DFT results

## ZnCaBaAs₂ in Cmc2₁, orthorhombic
r²SCAN+rVV10 results
single-crystal elastic constant C11: 110 GPa
single-crystal elastic constant C12: 39.8 GPa
single-crystal elastic constant C13: 25.5 GPa
single-crystal elastic constant C22: 93.3 GPa
single-crystal elastic constant C23: 30.2 GPa
single-crystal elastic constant C33: 66.6 GPa

## SrMg2SnGe in I4mm, 1 + 1 superlattice
TASK results
density of states within about 0.4 eV of the Fermi energy: 0.224 states/eV per atom